{"compound": "CdPbF6", "space_group": "R-3", "system": "on the lattice of CdRhF6", "method": "HSE06+BSE", "binding energy E_bind of the lowest momentum-direct exciton [eV]": 1.112, "photon energy of the first optically allowed exciton resonance [eV]": 3.696, "n(589 nm) with excitonic effects": 1.723}
{"compound": "cesium vanadium oxide Cs2VO3", "space_group": "Cmcm", "method": "r2SCAN+U", "net magnetization [Bohr magnetons per atom]": 0.00}
{"compound": "Sr2TeF2", "space_group": "I4/mmm", "method": "r2SCAN meta-GGA", "averaged Sr self-IFC [N/m]": 95, "averaged Te self-IFC [N/m]": 58, "averaged F self-IFC [N/m]": 73}
{"compound": "InAlCd4Sr2Si2", "space_group": "C2", "system": "1 GPa", "method": "DFT (PBEsol)", "volume [Å^3/atom]": 22.7}
{"compound": "Rb3Ca4F12", "space_group": "Im-3", "method": "r2SCAN meta-GGA", "ΔHf [eV atom⁻¹]": -3.54}
{"compound": "cesium silver bismuth chloride double perovskite", "system": "free holes", "method": "HSE06+SOC", "largest ratio of power factor to scattering time at 300 K [×10¹⁰ W/(m K² s)]": 15, "largest ratio of power factor to scattering time at 600 K [×10¹⁰ W/(m K² s)]": 36, "largest ratio of power factor to scattering time at 900 K [×10¹⁰ W/(m K² s)]": 51}
{"compound": "intermetallic Nd3Ga", "space_group": "Pm-3m", "method": "r2SCAN meta-GGA", "modulus of rigidity [GPa]": 21.9, "elastic modulus (E) [GPa]": 56.6, "Poisson coefficient": 0.29, "calculated density [g/cc]": 7.32, "bulk modulus [GPa]": 45.7, "universal anisotropy index A^U": 0.07}
{"compound": "Y6SiSe5", "space_group": "C2/m", "method": "r2SCAN meta-GGA", "volume [Å^3/atom]": 24.2}
{"compound": "GaZn2Ag2YTe2O12", "space_group": "I41/acd", "system": "temperature: 300", "method": "Boltzmann equation in r2SCAN", "orientationally averaged κ_lat at 300 K from r2SCAN [W/(m·K)]": 2.1, "minimum over directions of the lattice thermal conductivity κl at 300 K from r2SCAN Boltzmann transport [W/(m·K)]": 1.79, "anisotropy factor κ_lat(max)/κ_lat(min) at T = 300 K from the BTE with the r2SCAN meta-GGA": 1.25, "r2SCAN average phonon linewidth-to-frequency ratio at 300 K [%]": 2.9, "fraction of the phonon thermal conductivity carried by interband tunneling at 300 K (r2SCAN BTE) [%]": 26.28}
{"compound": "diamond-cubic germanium", "space_group": "Fd-3m", "system": "Al–vacancy pair (Al_Ge–Va_Ge)", "method": "HSE06 hybrid DFT", "pair binding energy (EF at the CBM, positive means attraction) [eV]": 0.47}
{"compound": "TlScGeI6", "space_group": "P312", "method": "r2SCAN+rVV10", "germanium electric field gradient (Vzz) [×10²¹ V/m²]": -0.35, "Ge quadrupolar asymmetry parameter ηQ": 0.00, "modulus of the germanium nuclear quadrupole coupling e²Qq/h [MHz]": 1.65, "highest nuclear quadrupole resonance frequency of germanium [MHz]": 0.274, "iodine electric field gradient (Vzz) [×10²¹ V/m²]": -25.0, "I quadrupolar asymmetry parameter ηQ": 0.33}
{"compound": "calcium palladium arsenide Ca2Pd9As3", "space_group": "C2/c", "method": "r2SCAN meta-GGA", "dNN(Pd–As) [Å]": 2.45, "dNN(Ca–Pd) [Å]": 2.89}